## Na2LaScTe4 (P2/m, monoclinic)
r2SCAN meta-GGA results
Na–neighbour distance averaged over the 6 closest atoms: 3.265 Å

## HfCoP (P-62m, hexagonal)
DFT-LDA results
remark: doubtful: it includes the strain energy of another functional's geometry
enthalpy of formation: -1.16 eV/atom

## Ta2NbWCo8 (P3m1, trigonal), V(Ta) (q = 0) center (next to 12 Co, 3 Ta and 1 W), 36-atom supercell, elemental reference states
r2SCAN+rVV10 results
remark: doubtful: it includes the strain energy of another functional's geometry
formation energy: 2.84 eV

## Cu8Ag3 (C2/m, monoclinic)
r2SCAN meta-GGA results
mean Ag-site bond distance (CN = 12): 2.654 Å

## half-Heusler TiNiSb
DFT-LDA results
enthalpy of formation: -0.56 eV/atom

## Mo3CrGa2C2 (P3m1, trigonal)
r2SCAN meta-GGA results
interband contribution to ε_2 at 0.5 eV: 38
interband contribution to ε_2 at 0.75 eV: 34
interband contribution to ε_2 at 1 eV: 34
interband contribution to ε_2 at 1.25 eV: 32
interband contribution to ε_2 at 1.5 eV: 28
interband contribution to ε_2 at 2 eV: 17

## Ta5Nb4Pd (P4/mmm, tetragonal), (110) face, film 9.3 angstroms in thickness
HSE06 hybrid DFT results
work function φ: 4.69 eV

## Ti2Pt9Ge (P4/mmm)
r2SCAN meta-GGA results
bulk modulus B_0: 244 GPa

## Sn(110) on ThSe(100), lattice match 2
r2SCAN+rVV10 results
work of separation: 1.21 J/m²
minimum atom–atom distance between film and substrate: 3.19 Å
work function of Sn minus that of ThSe: 1.85 eV

## Cd2ZnTe2S (Cmc2_1, orthorhombic)
r2SCAN+rVV10 results
magnetic moment: 0.00 Bohr magnetons per atom

## Y2MgS4 (I-4m2, tetragonal)
r2SCAN+rVV10 results
rigidity modulus: 39 GPa
elastic modulus (E): 101 GPa

## SrScGe (P4/nmm, tetragonal)
r2SCAN meta-GGA results
Sr 4d PDOS at E_F (states/eV/Sr atom): 0.10
Sc 3d PDOS at E_F (states/eV/Sc atom): 0.21
Ge 4s PDOS at E_F (states/eV/Ge atom): 0.001
Ge 4p PDOS at E_F (states/eV/Ge atom): 0.029

## Ta2Sn3Te10 (P-3m1, trigonal), +1% (0001) biaxial strain
DFT-LDA results
N(E) within ~0.4 eV of E_F: 0.587 states/eV per atom

## Pt7Ni (Fm-3m, cubic)
rMS-RPBEl results
remark: doubtful
N(E) within ~0.2 eV of E_F: 1.529 states/eV per atom

## Ga3AsSe3 (Cm, monoclinic)
r2SCAN+rVV10 and r2SCAN results
peak center of the strongest Raman line: 157 cm⁻¹
percent of the area under the Raman spectrum due to the strongest band: 32
absolute Raman scattering efficiency of the strongest line: 2700 ×10⁻⁹ per cm per sr
Raman efficiency summed over all modes: 8700 ×10⁻⁹ per cm per sr
average high-frequency dielectric constant ε_∞: 7.95

## Y5Pd4In (P4/mmm, tetragonal)
r2SCAN meta-GGA results
bulk modulus B_0: 88 GPa